Computed values

Calculations on MgGaInSe2Te2 in C2 with r²SCAN+rVV10 yield a volume of the conventional unit cell (Z = 2) of 418.8 Å³.